Formula, Space group, Case, Theory, Remark, First plasmon energy Ep (best-conducting or mean polarisation) [eV]
Ti₂Mo₃S₁₀, "Cm, No. 8", "wavelength: 633, thickness: 10", "r2SCAN, for the best-conducting or the mean polarisation", above a zero of ε1 at 0.50 eV that is too damped to count, 8.37
LuSeS₂, "Cmcm, No. 63", -, "r2SCAN, for the best-conducting or the mean polarisation", -, 19.83
AcSbTe₃Se, "P4/nmm, No. 129", -, "r2SCAN+rVV10, for the best-conducting or the mean polarisation", -, 15.09
PbTaS2, P-6m2, "wavelength: 633, thickness: 10", "r2SCAN, for the best-conducting or the mean polarisation", -, 19.20